Simulation summary

KMnCl3 (P4/mbm, tetragonal) / r2SCAN+U / density 2.66 g/cm³ / energy above competing phases 10 meV/atom [expt.: KMnCl3 (tetragonal perovskite): density 2.67 g/cm³ (flotation in toluene)]
NiPtCu2 (I4/mmm, tetragonal) / r2SCAN / resistivity times mean free path, ρλ (in the basal plane) 6.566 10⁻¹⁶ Ω m² / resistivity times mean free path, ρλ (along c) 10.05 10⁻¹⁶ Ω m² / Poisson's ratio (Hill average) 0.371 / longitudinal speed of sound in a polycrystal 4.664 km/s / transverse speed of sound in a polycrystal 2.110 km/s / elastic Debye temperature 307.3 K